Simulation summary

PET-OMAD-S (machine-learned potential) run on Nb2CN (Imma) finished: cell volume = 345.7 Å³, number of atoms in the cell = 32
r2SCAN meta-GGA run on YGaO3 (Imma, orthorhombic) finished: cell volume (Z = 4) = 221.5 Å³, volume per atom = 11.08 Å³
r2SCAN meta-GGA run on MnCu3Zn6 (P21/m) finished: cell volume (20 atoms) = 261.4 Å³
r2SCAN meta-GGA run on rosiaite-type NiSb2O6 (P-31m, trigonal) finished: cell volume (9 atoms) = 102.4 Å³
r2SCAN meta-GGA run on Ge2N (P21/c, monoclinic) finished: cell volume (72 atoms) = 1228 Å³, volume per atom = 17.05 Å³
DFT (PBEsol) run on Cd2SiO4 (I-42d) finished: cell volume (Z = 4) = 381.6 Å³
TM run on Hf2Ge (I4/mcm, tetragonal) finished: cell volume = 225.7 Å³, number of formula units Z = 4
vdW-DF-cx run on SrO2 (C2/c, monoclinic) finished: cell volume (12 atoms) = 180.2 Å³
DFT (PBE) run on Gd3MnI3 (P21/m) finished: cell volume (Z = 2) = 473.6 Å³
r²SCAN+rVV10 run on Ga4SbAs3 (P-43m, cubic) finished: cell volume (8 atoms) = 191.6 Å³, volume per atom = 23.95 Å³
DFT (PBEsol) run on AuCu3Ge4 (P2/m, monoclinic) finished: cell volume = 129.9 Å³, number of atoms in the cell = 8
HSE06 hybrid DFT run on SrCu2CdSb2 (P-3m1, trigonal) finished: cell volume (Z = 1) = 138.2 Å³, volume per atom = 23.03 Å³
vdW-DF3-opt2 run on Ga4Si2As2TeSe3 (P3m1, trigonal) finished: cell volume = 298.6 Å³, number of formula units Z = 1
r2SCAN meta-GGA run on InAu2Sb (R-3m) finished: cell volume (hexagonal axes, 12 atoms) = 274.6 Å³, volume per atom = 22.88 Å³
r2SCAN meta-GGA run on Ti5Tc2Zn (P4/mmm, tetragonal) finished: cell volume (Z = 1) = 125.0 Å³
r2SCAN meta-GGA run on Cu2CdSnSTe3 (Cm, monoclinic) finished: cell volume = 444.4 Å³, number of formula units Z = 2